Simulation summary

compound	system	functional	energy barrier for interstitial hydrogen migration in three dimensions with the HSE06 hybrid functional [eV]
cation-ordered rock-salt Li3NbO4	ion: H, by: interstitial, directions: 3	HSE06 (on a learned potential's structures, which DFT didn't relax again where its forces were small, with any size correction from that potential's own relaxations, and in HSE06's lattice)	0.50